Simulation summary

- NaLi₂S₉ [Imm2, no. 44]: r2SCAN lowest optical phonon at the zone centre (negative if imaginary) 58.69 cm⁻¹
- Ce₃BeCrS₇ [P6₃, no. 173], at a temperature of 600 K: r2SCAN frequency below which heat is carried in 100 nm grains (50%) 42 cm-1, frequency below which heat is carried in 100 nm grains (90%) 167 cm-1
- CH₆F₆N₃P [R-3m, no. 166]: r2SCAN+rVV10 field gradient Vzz (C) 2.65 ×10²¹ V/m², field gradient's asymmetry (C) 0.00, field gradient Vzz (H) 3.64 ×10²¹ V/m², field gradient's asymmetry (H) 0.18, quadrupole coupling size (H) 0.252 MHz, highest NQR line (H) 0.200 MHz
- GeSeS [I41/acd]: r2SCAN+rVV10 density 3.98 g/cm³, energy above competing phases 12 meV/atom, cohesive energy 3.62 eV/atom [expt.: GeSeS (β): density 3.6 g/cm³ (phase obtained by shock compression)]
- KEu₂TaO₆ [C2/m, no. 12]: r2SCAN mean Bader basin volume (K) 17.3 Å³, mean Bader basin volume (Eu) 15.2 Å³, mean Bader basin volume (Ta) 10.5 Å³, mean Bader basin volume (O) 14.6 Å³
- monoclinic Lu₂WO₆ (101) with a hexagonal AlN (11-20) overlayer, lattice match 2: r2SCAN+rVV10 with HSE06 band edges valence offset (film less substrate) 1.11 eV, conduction offset (film less substrate) 2.02 eV
- PuP₄O₁₂ [P-1, no. 2]: r2SCAN energy above hull 0.0 meV/atom, cohesive energy 5.53 eV/atom, density 4.19 g/cm³, formation energy with spin-orbit coupling -2.545 eV/atom
- La₃Cu₄As₄O₂ [I4/mmm, no. 139]: r2SCAN shear modulus 42 GPa, Young's modulus 109 GPa